PBEsol predicts that CaCdCu4O6 (space group Pmm2) has a unit cell volume (12 atoms) of 142.9 Å³ and a volume per atom of 11.91 Å³.